Crystal  Symmetry  Functional  K_0 [GPa]  lab value
V2Re2Mo3  C2/m  PET-MAD-S 1.6 (machine-learned potential)  200  -
tin dioxide  Pnma, No. 62  DFT (r2SCAN)  78  bulk modulus = 417 GPa (PbCl2 type)
TbHg₂  P6/mmm, No. 191  r²SCAN+D4  77  -
LaCu₄Ga₆  P6̄m2, No. 187  DFT (r2SCAN)  99  -
Rh₅NiAl₆  Cmmm, No. 65  DFT (PBEsol)  204  -
MgIn2Se4  P-42m  r²SCAN+rVV10  37  -
NbCoAu  Cmcm  DFT (r2SCAN)  178  -
ZrTi6Sb6  P6/mmm  DFT (r2SCAN)  105  -
KSnSb  P6₃mc, No. 186  r²SCAN+rVV10  26  -
Ba₆ZnRu₂O₁₂  C2/m, No. 12  DFT (r2SCAN)  100  -
Pb₂Sn₃HgTe₆  Cm, No. 8  SevenNet-l3i5 (machine-learned potential)  35  -
SrRu2GeP  I4mm  DFT (r2SCAN)  86  -
TaMo2BC  Pmc21  DFT (PBEsol)  302  -
C₅H₆OS₂  P2₁/c, No. 14  r²SCAN+rVV10  12  -
TiMo₅  Cmmm, No. 65  DFT (r2SCAN)  245  -
ordered Hf₀.₂₅Ti₀.₇₅  P6₃/mmc, No. 194  DFT (r2SCAN)  114  -
La₂Pd₃AuSn₂  P3m1, No. 156  DFT (r2SCAN)  84  -
As  Pm-3m  DFT (LDA)  86  As (R-3m): bulk modulus = 63.1 GPa (298 K)
CuAuGa₂Te₄  I4̄, No. 82  r²SCAN+rVV10  57  -
BaNi(SeO₃)₂  R3̄, No. 148  r²SCAN+U  67  -
ZrRhSb  F4̄3m, No. 216  hybrid DFT (HSE06)  155  -
Co₆Pd₂FeNi  Amm2, No. 38  MACE-MPA-0 (machine-learned potential)  174  -
TiCo₄Cu  F4̄3m, No. 216  DFT (r2SCAN)  177  -
cesium chromium triiodide  Pbcn, No. 60  r²SCAN+U+rVV10  15  -
Sr₂AgIrO₆  P1̄, No. 2  DFT (r2SCAN)  100  -
C₁₉H₂₅NO₈  P1, No. 1  r²SCAN+rVV10  12  -
Mg4NiIn  P4/mmm  DFT (r2SCAN)  53  -
Sc₂Co₂Sn₂C  C2/m, No. 12  DFT (r2SCAN)  98  -
Bi₁₂SnO₂₀  I23, No. 197  DFT (r2SCAN)  60  -
TaRhAuMn  I-4m2  DFT (PBEsol)  221  -
In8SbP7  P3m1  r²SCAN+rVV10  66  -
ScPdPtSn  F-43m  DFT (r2SCAN)  150  -